First-principles data

We ran r²SCAN+rVV10 on NiAl(110)/PbF₂(110) and found that its minimum distance across the interface d_min is 1.85 angstrom and its interfacial dipole energy is 1.65 eV.
We ran r²SCAN+rVV10 on Nb₃Au(111)/SrS₂(100) and found that its minimum distance across the interface d_min is 2.39 angstrom and its interfacial dipole energy is 0.496 eV.
We ran r²SCAN+rVV10 on IrF₃(11-20)/MgF₂(101) and found that its minimum distance across the interface d_min is 1.95 angstrom and its interfacial dipole energy is 1.58 eV.
We ran r²SCAN+rVV10 on TaN(11-20) (P-62m)/Ta(110) and found that its minimum distance across the interface d_min is 2.04 angstrom.
We ran r²SCAN+rVV10 on Fd-3m MgAl2O4(100) on I4/mmm Ba2ZnN2(001) and found that its minimum distance across the interface d_min is 1.81 angstrom.
When HoAs(100)/YInO₃(10-10) is calculated with r²SCAN+rVV10, the minimum distance across the interface d_min is 2.10 angstrom and the interfacial dipole energy is 1.00 eV.
When TaAs(001)/Pd₄S(001) is calculated with r²SCAN+rVV10, the minimum distance across the interface d_min is 2.48 angstrom and the contact potential difference V_CPD is -0.398 eV.
When ZnWO₄(110)/trigonal GeO₂(10-11) is calculated with r²SCAN+rVV10, the minimum distance across the interface d_min is 1.74 angstrom and the interfacial dipole energy is 0.775 eV.
We ran r²SCAN+rVV10 on trigonal GeO₂(10-11)/AlSb(110) and found that its minimum distance across the interface d_min is 1.74 angstrom.
When ScSe(100)/Cu₂SiS₃(010) is calculated with r²SCAN+rVV10, the minimum distance across the interface d_min is 2.57 angstrom and the interfacial dipole energy is -1.30 eV.
We ran r²SCAN+rVV10 on P63/mmc Zr(0001) on Aem2 Bi2TeO5(100) and found that its minimum distance across the interface d_min is 1.86 angstrom and its interfacial dipole energy is 0.331 eV.
We ran r²SCAN+rVV10 on MgAl₂O₄(100)/SrTiO₃(110), fit 3 and found that its minimum distance across the interface d_min is 1.75 angstrom.